r2SCAN+U gives ZnNi3B4O10 (P1) an energy above the convex hull of 19 meV per atom and a density ρ of 4.35 g cm⁻³.
r2SCAN predicts that orthorhombic CeN3P (Cmcm) has an energy above the convex hull of 0.0 meV per atom, a cohesive energy Ec of 5.64 eV per atom and a density ρ of 5.37 g cm⁻³.
r2SCAN+rVV10 gives monoclinic C14H14Cl2Sn (C2/c) an energy above the convex hull of 138 meV per atom, a cohesive energy Ec of 4.86 eV per atom, a density ρ of 1.86 g cm⁻³ and a DFT+SOC formation energy of -0.125 eV per atom.
r2SCAN+rVV10 predicts that tunisite (NaCa2Al4(CO3)4(OH)8Cl) has an energy above the convex hull of 0.0 meV per atom, a cohesive energy Ec of 5.34 eV per atom and a density ρ of 2.55 g cm⁻³. In the lab, NaCa2Al4(CO3)4(OH)8Cl (P4/nmm) shows a density of 2.51 g/cm³ (tunisite, measured specific gravity).
r2SCAN predicts that orthorhombic O4PtSr2 (Pbam) has an energy above the convex hull of 59 meV per atom, a cohesive energy Ec of 5.01 eV per atom, a density ρ of 7.22 g cm⁻³ and a DFT+SOC formation energy of -2.080 eV per atom.
r2SCAN+rVV10 predicts that Na3Bi2Cl9 (P321) has an energy above the convex hull of 74 meV per atom, a cohesive energy Ec of 3.00 eV per atom, a density ρ of 3.17 g cm⁻³ and a DFT+SOC formation energy of -1.489 eV per atom.
r2SCAN gives tetragonal CdH5K3 (I4/mcm) an energy above the convex hull of 0.0 meV per atom, a cohesive energy Ec of 1.95 eV per atom and a density ρ of 2.32 g cm⁻³.
r2SCAN gives monoclinic GaInO5Sn (P2/m) an energy above the convex hull of 15 meV per atom, a cohesive energy Ec of 4.76 eV per atom, a density ρ of 6.20 g cm⁻³ and a DFT+SOC formation energy of -1.914 eV per atom.